OFR2 run on NaCl-type neptunium monophosphide finished: conventional cell volume (Z = 4) = 177.0 Å³
DFT-r2SCAN run on Ti2MnRh3 (P4/mmm) finished: cell volume = 87.42 Å³, number of atoms in the cell = 6, volume per atom = 14.57 Å³
r2SCAN+rVV10 run on monoclinic LiAgF₃ (Cc) finished: cell volume (Z = 4) = 239.2 Å³
DFT-r2SCAN run on Li3AgI4 (Amm2) finished: volume of the conventional unit cell (16 atoms) = 537.1 Å³, volume per atom = 33.57 Å³
r2SCAN+rVV10 run on rhombohedral Tl₃TaTeS₃ (R3m) finished: unit cell volume (hexagonal axes) = 728.4 Å³, number of atoms in the cell = 24, volume per atom = 30.35 Å³
DFT-r2SCAN run on LaSc2Cu9 (P63/mmc) finished: unit cell volume = 362.9 Å³, number of formula units Z = 2
MACE-MPA-0 (machine-learned potential) run on cubic NaBaScWO₆ (F4̄3m) finished: volume of the unit cell (Z = 4) = 544.9 Å³
DFT-r2SCAN run on cubic TiPdAuZn (F4̄3m) finished: unit cell volume (16 atoms) = 247.2 Å³, volume per atom = 15.45 Å³
DFT-r2SCAN run on pyrochlore Gd₂Mo₂O₇ finished: unit cell volume (88 atoms) = 1109 Å³
optB88-vdW run on tetragonal strontium dicarbide finished: conventional cell volume = 113.2 Å³, number of formula units Z = 2
LAK run on Na2Ca3AuSb3 (Amm2) finished: unit cell volume (Z = 2) = 503.1 Å³
r2SCAN+rVV10 run on rhombohedral IrNi₃Si₄ (R3) finished: unit cell volume (hexagonal axes) = 279.1 Å³, number of formula units Z = 3